[r²SCAN+rVV10] La3AuN [Cmcm]: interband ε2 at 3 eV = 6.0, interband ε2 at 5 eV = 7.2
[r2SCAN meta-GGA] tetragonal Nb₄CuGe₃ [I4/mcm]: net magnetic moment μ = 0.00 μB/atom
[r²SCAN with spin–orbit coupling] ZnInGeAs3 [Cm] (remark: The undoped crystal's own electrons and holes change the coefficient by 10 μV/K or more up to 10¹⁹ per cm³ at 300 K, up to 10¹⁹ at 600 K and up to 10²⁰ at 900 K, and the second set's often at heavier doping and lower temperature too. Those values, of which some even have their sign reversed, hang on the gap, and on giving electrons and holes the same relaxation time. r2SCAN usually makes a gap too narrow. HSE06 gives these bands a gap of 0.25 eV): σ/τ (undoped, best-conducting axis, 300 K) = 0.97 ×10¹⁸ per Ω m s, σ/τ (undoped, best-conducting axis, 600 K) = 3.7 ×10¹⁸ per Ω m s, σ/τ (undoped, best-conducting axis, 900 K) = 8.6 ×10¹⁸ per Ω m s, σ/τ (no doping, second principal direction, T = 300 K) = 0.38 ×10¹⁸ per Ω m s, σ/τ (no doping, second principal direction, T = 600 K) = 1.5 ×10¹⁸ per Ω m s, σ/τ (no doping, second principal direction, T = 900 K) = 3.5 ×10¹⁸ per Ω m s
[r²SCAN+rVV10] K2Al2Sb3 [P21/c]: occupied Sb 5p band center relative to the valence band maximum = -1.84 eV
[DFT-LDA] NiSiP2 [P3m1]: electronic DOS in a window of about ±0.2 eV centered on the Fermi energy = 0.366 states/eV per atom, Fermi velocity averaged over the Fermi surface = 5.703 10⁵ m/s
[r²SCAN+rVV10] monoclinic CsCu₂TcBr₈ [C2/m]: E_f = -0.72 eV/atom
[r2SCAN meta-GGA] orthorhombic Ba₅Pt₂GaO₁₁ [Pnma]: Fermi-level density of states g(EF) in the presence of SOC = 0.36 per eV per atom
[r2SCAN meta-GGA] tetragonal Zr₁₀IrSb₅ [I422]: ε1 at 633 nm = -3.1, absorptive part ε2 of the complex permittivity for 633 nm light = 16
[r²SCAN+rVV10] Tl4SnSe4 [P21/c]: average Bader volume per Tl atom = 30.0 Å3, average Bader volume per Sn atom = 20.7 Å3, average Bader volume per Se atom = 33.7 Å3
[r2SCAN meta-GGA] ScHfAg [Cmcm]: E_f = -0.12 eV/atom
[r²SCAN+U] perovskite TlCrO₃, (100) surface plane, top layer 2 O, then TlO, from the bulk band edges: surface ionization energy = 5.90 eV
[DFT (PBEsol)] trigonal PtCu₂Zn₃ [P-3m1], Hg at the Zn position (HgZn) (next to 7 Cu, 1 Pt and 6 Zn), 1 out of 18: substitutional energy = 0.65 eV
[r²SCAN with HSE06 band edges] laurionite-type Pb(OH)I, S at the O position (SO): unpaired-electron count n_unp at a net charge of +2 = 0.00, unpaired-electron count n_unp at a net charge of +1 = 1, unpaired-electron count n_unp at a net charge of 0 = 0.00, unpaired-electron count n_unp at a net charge of -2 = 0.00
[r2SCAN meta-GGA] orthorhombic NH₄BePO₄ [Pna2₁]: principal EFG component Vzz at the N site = -0.57 ×10²¹ V/m², ηQ(N) = 0.91, abs(CQ) for N = 0.284 MHz, N NQR frequency ν_NQR (highest line) = 0.278 MHz, principal EFG component Vzz at the Be site = 0.114 ×10²¹ V/m², ηQ(Be) = 0.36
[r2SCAN meta-GGA] orthorhombic LaAuO₂ [Immm]: energy separation ΔE to the next valence band = 0.63 eV
[r²SCAN with HSE06 band edges] ZnRhF5 [C2/c], interstitial Zn, in the growth that favours it most (remark: further charges may be stable): ΔEf(q = +2) with the Fermi energy at the VBM = -1.74 eV